With r2SCAN with HSE06 band edges, we obtain for Al on Ge's site in K2ZrGe2O7 in C2/c (remark: further charges may be stable) a number of unpaired electrons in the 0 charge state of 1 and a number of unpaired electrons in the -1 charge state of 0.00.
Calculations on a P self-interstitial (P$_{i}$) in ordered GaAs$_{0.75}$P$_{0.25}$ in P$\bar{4}$3m with r2SCAN with HSE06 band edges yield a number of unpaired electrons in the +1 charge state of 0.00, a number of unpaired electrons in the 0 charge state of 1 and a number of unpaired electrons in the -1 charge state of 0.00.
Calculations on an O self-interstitial (O$_{i}$) in YScO$_{3}$ (yttrium orthoscandate) in P6$_{3}$cm with r2SCAN with HSE06 band edges yield a number of unpaired electrons in the +1 charge state of 1, a number of unpaired electrons in the 0 charge state of 0.00 and a number of unpaired electrons in the -2 charge state of 0.00.
Calculations on Cu on the Ge site (CuGe) in CuGePS in R3m with r2SCAN with HSE06 band edges (remark: further charges may be stable) yield a number of unpaired electrons in the -1 charge state of 0.00, a number of unpaired electrons in the -2 charge state of 1 and a number of unpaired electrons in the -3 charge state of 0.00.